DFT results

Formula & Space group & Functional & Largest Pockels coefficient [pm/V] & Largest n3r [pm/V] & Largest n3r over the permittivity along the field [pm/V] \\
\hline
Ag2AlSbS4 & P1 & DFT (r2SCAN) & 14.8 & 336 & 18.8 \\